r²SCAN predicts that GaZn$_{8}$Cu$_{6}$ [R$\bar{3}$, rhombohedral] has a plasma energy ħω_p of 6.85 eV, a r.m.s. Fermi speed of 8.90 ×10⁵ m/s, a bulk resistivity × electron mean free path of 10.1 ×10⁻¹⁶ Ω m², a lowest Drude plasma frequency of 6.59 eV, a Drude plasma energy (maximum over directions) of 6.98 eV and a ρ$_{0λ}$ along the best axis of 10.0 ×10⁻¹⁶ Ω m². r²SCAN predicts that Ti$_{4}$CSe$_{5}$ [C2/m, monoclinic] has a plasma energy ħω_p of 2.52 eV, a r.m.s. Fermi speed of 3.04 ×10⁵ m/s, a bulk resistivity × electron mean free path of 25.9 ×10⁻¹⁶ Ω m², a lowest Drude plasma frequency of 1.15 eV, a Drude plasma energy (maximum over directions) of 3.72 eV and a ρ$_{0λ}$ along the best axis of 13.1 ×10⁻¹⁶ Ω m². r²SCAN gives PtNi [Cmmm, orthorhombic] a plasma energy ħω_p of 5.26 eV, a r.m.s. Fermi speed of 3.60 ×10⁵ m/s, a bulk resistivity × electron mean free path of 7.88 ×10⁻¹⁶ Ω m², a lowest Drude plasma frequency of 4.48 eV, a Drude plasma energy (maximum over directions) of 6.20 eV and a ρ$_{0λ}$ along the best axis of 5.87 ×10⁻¹⁶ Ω m². r²SCAN gives LaRhZn11 [C2/m] a plasma energy ħω_p of 4.18 eV, a r.m.s. Fermi speed of 5.83 ×10⁵ m/s, a bulk resistivity × electron mean free path of 17.7 ×10⁻¹⁶ Ω m², a lowest Drude plasma frequency of 3.54 eV, a Drude plasma energy (maximum over directions) of 4.63 eV and a ρ$_{0λ}$ along the best axis of 15.5 ×10⁻¹⁶ Ω m². r²SCAN gives Sc6Cu5 [Immm] a plasma energy ħω_p of 3.17 eV, a r.m.s. Fermi speed of 3.29 ×10⁵ m/s, a bulk resistivity × electron mean free path of 17.2 ×10⁻¹⁶ Ω m², a lowest Drude plasma frequency of 2.02 eV, a Drude plasma energy (maximum over directions) of 4.17 eV and a ρ$_{0λ}$ along the best axis of 10.0 ×10⁻¹⁶ Ω m². r²SCAN predicts that PdCoAs$_{6}$ [C2/m, monoclinic] has a plasma energy ħω_p of 2.37 eV, a r.m.s. Fermi speed of 3.27 ×10⁵ m/s, a bulk resistivity × electron mean free path of 31.3 ×10⁻¹⁶ Ω m², a lowest Drude plasma frequency of 2.25 eV, a Drude plasma energy (maximum over directions) of 2.51 eV and a ρ$_{0λ}$ along the best axis of 27.9 ×10⁻¹⁶ Ω m². r²SCAN predicts that CaPt7Bi2P2 [I4/mmm] has a plasma energy ħω_p of 4.08 eV, a r.m.s. Fermi speed of 5.29 ×10⁵ m/s, a bulk resistivity × electron mean free path of 18.3 ×10⁻¹⁶ Ω m², a lowest Drude plasma frequency of 3.40 eV, a Drude plasma energy (maximum over directions) of 4.38 eV and a ρ$_{0λ}$ along the best axis of 16.3 ×10⁻¹⁶ Ω m². r²SCAN gives Al$_{2}$Ta$_{3}$C [P4$_{1}$32, cubic] a plasma energy ħω_p of 2.20 eV, a r.m.s. Fermi speed of 3.15 ×10⁵ m/s and a bulk resistivity × electron mean free path of 34.0 ×10⁻¹⁶ Ω m². r²SCAN predicts that ordered Ba$_{0.5}$Ca$_{0.5}$Pd$_{2}$ [F$\bar{4}$3m, cubic] has a plasma energy ħω_p of 2.52 eV, a r.m.s. Fermi speed of 4.08 ×10⁵ m/s and a bulk resistivity × electron mean free path of 36.3 ×10⁻¹⁶ Ω m². r2SCAN+rVV10 predicts that CaY6Te8 [Fm-3m] has a plasma energy ħω_p of 3.92 eV, a r.m.s. Fermi speed of 7.46 ×10⁵ m/s and a bulk resistivity × electron mean free path of 25.1 ×10⁻¹⁶ Ω m². r²SCAN gives Cu$_{2}$PdMg$_{3}$ [P4/mmm, tetragonal] a plasma energy ħω_p of 7.65 eV, a r.m.s. Fermi speed of 10.5 ×10⁵ m/s, a bulk resistivity × electron mean free path of 9.03 ×10⁻¹⁶ Ω m², a lowest Drude plasma frequency of 7.21 eV, a Drude plasma energy (maximum over directions) of 7.86 eV and a ρ$_{0λ}$ along the best axis of 8.43 ×10⁻¹⁶ Ω m². r2SCAN+rVV10 predicts that La$_{4}$SrTe$_{6}$ [Cmcm, orthorhombic] has a plasma energy ħω_p of 2.10 eV, a r.m.s. Fermi speed of 4.10 ×10⁵ m/s, a bulk resistivity × electron mean free path of 48.5 ×10⁻¹⁶ Ω m², a lowest Drude plasma frequency of 0.40 eV, a Drude plasma energy (maximum over directions) of 2.62 eV and a ρ$_{0λ}$ along the best axis of 31.3 ×10⁻¹⁶ Ω m².